A Sn-for-As substitution (Sn_As) in As2Se3 [P-1] (site 2i at 0.06 0.13 0.16, in the growth that favours it most) was studied in r2SCAN+rVV10 with HSE06 band edges, where its energy of defect formation with the Fermi level at the gap centre equals 0.62 eV.
Within r²SCAN, Rb3Ac(BO3)2 [P-3m1] is found to have an energy spacing of the two uppermost valence bands of 0.15 eV.